| Crystal | Space group | Method | Result |
|---|---|---|---|
| F6 K2 Mn1 Sr1 | P21/c | r²SCAN+U | unit cell volume 333.8 Å³; number of atoms in the cell 20 |
| hexagonal Pd2Ge | P-62m | GGA-PBEsol | unit cell volume 132.3 Å³; number of formula units Z 3 |
| Ru | Im-3m | LDA | unit cell volume 26.83 Å³; number of atoms in the cell 2 |
| ordered Mg0.25Cd0.75S | Pm-3m | r²SCAN+rVV10 | unit cell volume (8 atoms) 156.1 Å³ |
| Bi2 Mg4 O9 | P-3c1 | HSE | unit cell volume (Z = 2) 342.3 Å³ |
| Hf3 Ni6 Zr1 | Cm | GGA-PBEsol | unit cell volume 293.3 Å³; number of formula units Z 2 |
| Hf5 N6 Zr1 | C2/m | r²SCAN | unit cell volume 278.0 Å³; number of formula units Z 2 |
| MgInO2 | R-3m | r²SCAN+U | unit cell volume (hexagonal axes, 12 atoms) 161.0 Å³; volume per atom 13.42 Å³ |
| S5 Te2 Zn7 | R3m | HSE | unit cell volume (hexagonal axes, Z = 3) 940.4 Å³ |
| WRu2Ni | P4/mmm | HSE | unit cell volume (Z = 1) 52.45 Å³ |
| AgBiO2 | P21/m | r²SCAN+rVV10 | unit cell volume (Z = 2) 139.0 Å³ |
| Cu1 Mn4 Ti5 | P4/mmm | r²SCAN | unit cell volume (10 atoms) 137.3 Å³ |